Crystal	Space group	Theory	Result
Mg4N2S	Cmcm	r2SCAN	occupation n_2p per N atom 5.0; occupied N 2p band center relative to the valence band maximum -1.60 eV; occupation n_3p per S atom 5.4; occupied S 3p band center relative to the valence band maximum -3.38 eV
C2H6N4S	P-1, #2	r²SCAN+rVV10	occupation n_2p per C atom 2.0; occupied C 2p band center relative to the valence band maximum -4.85 eV; occupation n_1s per H atom 0.5; occupied H 1s band center relative to the valence band maximum -7.96 eV; occupation n_2p per N atom 4.0; occupied N 2p band center relative to the valence band maximum -4.90 eV
BaAg6Sn6	Immm, #71	r2SCAN	occupation n_5p per Sn atom 2.9; tin 5p band centre (filled states only, Fermi level at zero) -3.08 eV
Ti6RuGa3	P2_1/m, #11	r2SCAN	occupation n_3d per Ti atom 2.9; titanium 3d band centre (filled states only, Fermi level at zero) -1.59 eV; occupation n_4d per Ru atom 7.3; ruthenium 4d band centre (filled states only, Fermi level at zero) -3.00 eV; occupation n_4s per Ga atom 1.2; gallium 4s band centre (filled states only, Fermi level at zero) -6.97 eV
NbMnGe	Pnma	r2SCAN	occupation n_4d per Nb atom 4.4; niobium 4d band centre (filled states only, Fermi level at zero) -2.56 eV; occupation n_3d per Mn atom 5.8; manganese 3d band centre (filled states only, Fermi level at zero) -2.42 eV; occupation n_4s per Ge atom 1.3; germanium 4s band centre (filled states only, Fermi level at zero) -9.90 eV
orthorhombic CsFeO2	-	r²SCAN+U	occupation n_5p per Cs atom 5.9; occupied Cs 5p band center relative to the valence band maximum -7.55 eV; occupation n_3d per Fe atom 5.8; occupied Fe 3d band center relative to the valence band maximum -4.38 eV; occupation n_2p per O atom 5.2; occupied O 2p band center relative to the valence band maximum -1.84 eV
LiTlP2O7	P2_1, #4	r2SCAN	occupation n_2p per O atom 5.0; occupied O 2p band center relative to the valence band maximum -2.66 eV
Cs2CuI3	C2/c, #15	r²SCAN+rVV10	occupation n_5p per Cs atom 6.0; occupied Cs 5p band center relative to the valence band maximum -8.32 eV; occupation n_3d per Cu atom 9.9; occupied Cu 3d band center relative to the valence band maximum -0.97 eV; occupation n_5p per I atom 5.6; occupied I 5p band center relative to the valence band maximum -2.21 eV
C26H24CoF2N8O10	P-1, #2	r²SCAN+rVV10	occupation n_3d per Co atom 7.2; occupied Co 3d band center relative to the valence band maximum -1.77 eV; occupation n_2p per C atom 2.4; occupied C 2p band center relative to the valence band maximum -6.39 eV; occupation n_2p per O atom 4.8; occupied O 2p band center relative to the valence band maximum -4.91 eV
Bi4Ta3O14	C2/c, #15	r2SCAN	occupation n_2p per O atom 4.9; oxygen 2p band centre (filled states only, Fermi level at zero) -2.82 eV
Y8FeGa2	C2/m	r2SCAN	occupation n_4p per Ga atom 2.6; gallium 4p band centre (filled states only, Fermi level at zero) -1.80 eV
C12H20N10O6Zn	P-1, #2	r²SCAN+rVV10	occupation n_3d per Zn atom 10; occupied Zn 3d band center relative to the valence band maximum -3.45 eV; occupation n_2p per C atom 2.8; occupied C 2p band center relative to the valence band maximum -4.62 eV; occupation n_2p per O atom 5.1; occupied O 2p band center relative to the valence band maximum -3.61 eV